r2SCAN+DMFT at 600 K with a fixed double counting, paramagnetic predicts that CaFe4As12 (Im-3) (double counting: fixed, bands: r2scan, kelvin: 600) has an energy gap from paramagnetic DMFT of 0.0 eV and a mass renormalisation factor within DMFT of 1.49.

PBEsol+DMFT at 600 K with a fixed double counting, paramagnetic predicts that Hf<sub>3</sub>ZrCrFeAl<sub>6</sub> (P3m1, No. 156) (double counting: fixed, bands: pbesol, kelvin: 600) has an energy gap from paramagnetic DMFT of 0.0 eV, a mass renormalisation factor within DMFT of 2.24, a γ per formula unit (DMFT) of 44.8 mJ/(mol K²), a long-time local moment from DMFT of 1.90 μ_B and an instantaneous local moment from dynamical mean-field theory of 2.76 μ_B.